Computed values

crystal; space group; system; method; remark; result
wurtzite-stannite CdCu₂GeS₄; -; -; LDA; -; E_form -0.46 eV atom⁻¹
monoclinic P₂WO₈; C2/m; As replacing P (site 1 of 2), 12.5% As-doped; HSE06; -; "calculated widest band gap in the vicinity of the Fermi level 3.635 eV; calculated E_gap (HOMO-LUMO) 3.635 eV"
Pd8GeAs2; C2/m; -; r²SCAN; -; "perceptual lightness L* 78; CIELAB red-green coordinate a* 1; colour coordinate b* 5; chroma in the CIE L*a*b* colour space 5"
InAl2AsBi2; P3m1; on the lattice of InAl2AsSb2; r²SCAN; -; "average nearest-neighbour interatomic distance 2.627 Å; mean bond length between the Bi site and its 4 nearest neighbours 2.714 Å"
monoclinic Zr-Rh-Ir compound Zr₄Rh₅Ir; C2/m; -; r²SCAN; -; "unscreened intraband plasma energy 3.21 eV; minimum principal-axis bare plasma energy ħω_p,min 2.81 eV; lowest-energy plasmon 10.94 eV; solar absorptance at zero transmittance 44 %; VLT (10 nm film) 21 %; spectral width of the hyperbolic regime 0.00 eV"
monoclinic scandium chromium nitride Sc₃CrN₄; P2/c; -; MACE-MPA-0 (machine-learned potential); -; cell volume per atom 10.7 Å^3/atom
orthorhombic RuSbAs; Pmn2₁; holes in the valence band; r²SCAN with spin–orbit coupling; The undoped crystal's own electrons and holes change the coefficient by 10 μV/K or more up to 10¹⁹ per cm³ at 600 K and up to 10²⁰ at 900 K, and the second set's often at heavier doping and lower temperature too. Those values hang on the gap, and on giving electrons and holes the same relaxation time. r2SCAN usually makes a gap too narrow. HSE06 gives these bands a gap of 0.72 eV; "Seebeck coefficient (1e+18 cm⁻³ doping, 600 K) 124 μV K⁻¹; Seebeck coefficient (1e+19 cm⁻³ doping, 600 K) 405 μV K⁻¹; Seebeck coefficient (1e+20 cm⁻³ doping, 600 K) 337 μV K⁻¹; Seebeck coefficient (1e+21 cm⁻³ doping, 600 K) 170 μV K⁻¹"
tetragonal ordered Mg₀.₅Zn₀.₅Se; P4̄m2; Mg-on-Zn antisite, in the growth environment that most promotes this defect; r²SCAN+rVV10 with HSE06 band edges; -; energy of defect formation with the Fermi level at the gap centre -0.01 eV
tetragonal ordered MgZr₀.₅Ti₀.₅; P4mm; -; r²SCAN; -; "maximum ρλ over the transport axes 39.3 ×10⁻¹⁶ Ω m²; transport spin polarisation 4 %"
Sr2DyRuO6; P21/c; at 300 K; r²SCAN; -; "median mean free path of heat carriers 25 nm; median group velocity v_g of the heat carriers 2.8 km/s; median lifetime of heat-carrying phonons 8.1 ps"
Cu3P2Se8; P-3m1; -; HSE06; -; calculated minimum direct band gap 1.04 eV
alpha-Zr₅Si₄; -; dilute Ga dopant; r²SCAN; "it replaces Si; with a chemical potential of -1.24 eV for the replaced atom"; solution energy relative to the elemental solute -0.59 eV